Calculated properties

Within r²SCAN+rVV10, Rb2Ge2Se5 (I-42m, #121) is found to have a volume of the conventional unit cell of 1223 Å³ and a number of formula units Z of 4.
Within r²SCAN, Sc2VGaC2 (P-6m2, #187) is found to have a unit-cell volume (Z = 1) of 83.34 Å³.